DFT results

With r²SCAN+rVV10, we obtain for monazite-structured LaPO4(001) covered by Ga(010) an interfacial separation of 1.62 Å.